Y4ScAg3 (Pmmm) / r2SCAN meta-GGA / resistivity times mean free path along worst axis 33.0 ×10⁻¹⁶ Ω m² / spin polarisation of current -11 %
Ag3Ni2O4 (P63/mmc) / r2SCAN meta-GGA / resistivity times mean free path along worst axis 98.6 ×10⁻¹⁶ Ω m² / spin polarisation of current 19 %
Ba5Ni2 (C2/c) / r2SCAN meta-GGA / resistivity times mean free path along worst axis 68.8 ×10⁻¹⁶ Ω m²
Ca3Au14Bi (P3m1) / r2SCAN meta-GGA / resistivity times mean free path along worst axis 44.4 ×10⁻¹⁶ Ω m²
Rh4PdB2 (Ima2) / r2SCAN meta-GGA / resistivity times mean free path along worst axis 15.3 ×10⁻¹⁶ Ω m² / spin polarisation of current 16 %
Zr3Cu2Zn4 (Cccm) / r2SCAN meta-GGA / resistivity times mean free path along worst axis 19.5 ×10⁻¹⁶ Ω m² / spin polarisation of current -5 %
FeRuP (P4/nmm) / r2SCAN meta-GGA / resistivity times mean free path along worst axis 46.9 ×10⁻¹⁶ Ω m²
La5RhAg4 (P4/mmm) / r2SCAN meta-GGA / resistivity times mean free path along worst axis 18.5 ×10⁻¹⁶ Ω m²
WNi2Rh3 (Cmmm) / r2SCAN meta-GGA / resistivity times mean free path along worst axis 11.7 ×10⁻¹⁶ Ω m² / spin polarisation of current 3 %
Ca2Ni5Ga4 (Fmmm) / r2SCAN meta-GGA / resistivity times mean free path along worst axis 34.0 ×10⁻¹⁶ Ω m²
Ti3InC (Cmcm) / r2SCAN meta-GGA / resistivity times mean free path along worst axis 39.4 ×10⁻¹⁶ Ω m²
Ti5Zn3 (P4/mmm) / r2SCAN meta-GGA / resistivity times mean free path along worst axis 28.9 ×10⁻¹⁶ Ω m² / spin polarisation of current -7 %
Sr4Au9Ga13 (P-6m2) / r2SCAN meta-GGA / resistivity times mean free path along worst axis 33.0 ×10⁻¹⁶ Ω m²
ZrCo3B2 (P6/mmm) / r2SCAN meta-GGA / resistivity times mean free path along worst axis 23.0 ×10⁻¹⁶ Ω m²
LaMg11Al (C2/m) / r2SCAN meta-GGA / resistivity times mean free path along worst axis 25.8 ×10⁻¹⁶ Ω m²
Mn2FeCuN (P4/mmm) / r2SCAN meta-GGA / resistivity times mean free path along worst axis 19.7 ×10⁻¹⁶ Ω m² / spin polarisation of current 45 %
Rh2NbIn (I4/mmm) / r2SCAN meta-GGA / resistivity times mean free path along worst axis 29.7 ×10⁻¹⁶ Ω m²
V12PdSi3 (Pmmm) / r2SCAN meta-GGA / resistivity times mean free path along worst axis 19.3 ×10⁻¹⁶ Ω m²
Sc3Co2NiSn3 (P-62m) / r2SCAN meta-GGA / resistivity times mean free path along worst axis 41.8 ×10⁻¹⁶ Ω m²
Sc6P2N (P21/c) / r2SCAN meta-GGA / resistivity times mean free path along worst axis 49.3 ×10⁻¹⁶ Ω m²
ZnMnTiS4 (Imma) / r2SCAN meta-GGA / resistivity times mean free path along worst axis 55.2 ×10⁻¹⁶ Ω m²
Mn2FeAl (P4mm) / r2SCAN meta-GGA / resistivity times mean free path along worst axis 19.1 ×10⁻¹⁶ Ω m² / spin polarisation of current 44 %
MnFeNi6 (P4/mmm) / r2SCAN meta-GGA / resistivity times mean free path along worst axis 10.3 ×10⁻¹⁶ Ω m² / spin polarisation of current 67 %
La2Ni5Zn5 (Pmmm) / r2SCAN meta-GGA / resistivity times mean free path along worst axis 19.0 ×10⁻¹⁶ Ω m²
ThTc2Si2 (I4/mmm) / r2SCAN meta-GGA / resistivity times mean free path along worst axis 12.9 ×10⁻¹⁶ Ω m²
L10 FeNi (P4/mmm) / r2SCAN meta-GGA / resistivity times mean free path along worst axis 7.44 ×10⁻¹⁶ Ω m² / spin polarisation of current 38 %
BaAg2Zn4 (I4/mmm) / r2SCAN meta-GGA / resistivity times mean free path along worst axis 18.8 ×10⁻¹⁶ Ω m²
AcMgPtZn2 (Imm2) / r2SCAN meta-GGA / resistivity times mean free path along worst axis 15.4 ×10⁻¹⁶ Ω m²
Fe7C3 (P63mc) / r2SCAN meta-GGA / resistivity times mean free path along worst axis 20.5 ×10⁻¹⁶ Ω m² / spin polarisation of current 12 %
ScNiRu (Imma) / r2SCAN meta-GGA / resistivity times mean free path along worst axis 19.0 ×10⁻¹⁶ Ω m²
La5Mg4Al4 (I4/m) / r2SCAN meta-GGA / resistivity times mean free path along worst axis 32.7 ×10⁻¹⁶ Ω m² / spin polarisation of current -2 %
PtAsTe4 (C2/m) / r2SCAN+rVV10 / resistivity times mean free path along worst axis 20.7 ×10⁻¹⁶ Ω m²